Computed values

Compound  Space group  observed  Method  Result
LiMgFeF6  P42nm  -  GGA-PBE  density 3.26 g/cc; ΔE vs. competing phases 10 meV/atom; cohesive energy per atom 4.47 eV per atom
Cs2Se  Fm-3m, no. 225  Cs2Se (phase not stated): density 4.39 g/cm³ (pycnometric), cohesive energy 2.85 eV per atom (heats of formation)  r2SCAN+rVV10  density 3.94 g/cc; ΔE vs. competing phases 17 meV/atom; cohesive energy per atom 2.72 eV per atom
inverse perovskite Ba3SiO  -  -  r²SCAN  density 4.90 g/cc; ΔE vs. competing phases -28 meV/atom; cohesive energy per atom 4.13 eV per atom
Cu3MgCoO6  C2  -  r²SCAN  density 5.53 g/cc; ΔE vs. competing phases 114 meV/atom; cohesive energy per atom 4.36 eV per atom
CaZnOS  P6_3mc, no. 186  density 3.66 g/cm³ (hexagonal, calculated from lattice parameters)  r²SCAN  density 3.69 g/cc; ΔE vs. competing phases 5 meV/atom; cohesive energy per atom 4.43 eV per atom
Li2CaZn2As2  R-3m, no. 166  -  r²SCAN  density 4.50 g/cc; cohesive energy per atom 2.72 eV per atom
Rb2MgSiSe4  Fddd, no. 70  -  r2SCAN+rVV10  density 3.61 g/cc; ΔE vs. competing phases -10 meV/atom; cohesive energy per atom 3.63 eV per atom
NaSr2OsTc2O9  P-3, no. 147  -  r²SCAN  density 6.74 g/cc; cohesive energy per atom 5.48 eV per atom